Task: estimate the r2SCAN+rVV10 result for PtAu2Sn4 (C2/m).
Answer: photon-energy span of the hyperbolic band 0.00 eV, chroma √(a*² + b*²) 1, CIE 1976 lightness (L*) 85, a* (+ red, − green) 1, CIE b* -1 and minimum plasma energy over polarizations 4.47 eV

Task: estimate the DFT-r2SCAN result for Zr5Bi (Cmmm).
Answer: photon-energy span of the hyperbolic band 0.00 eV, chroma √(a*² + b*²) 3, CIE 1976 lightness (L*) 78, a* (+ red, − green) -2, CIE b* -2 and minimum plasma energy over polarizations 2.69 eV

Q: What does DFT-r2SCAN give for SrPd2Zn2 (I4/mmm)?
A: The photon-energy span of the hyperbolic band is 0.04 eV, the chroma √(a*² + b*²) is 8, the CIE 1976 lightness (L*) is 81, the a* (+ red, − green) is 4, the CIE b* is 7 and the minimum plasma energy over polarizations is 3.10 eV.

Task: estimate the DFT-r2SCAN result for Zr8S (P6_3/mcm).
Answer: photon-energy span of the hyperbolic band 0.00 eV, chroma √(a*² + b*²) 2, CIE 1976 lightness (L*) 81, a* (+ red, − green) 2, CIE b* -1 and minimum plasma energy over polarizations 1.69 eV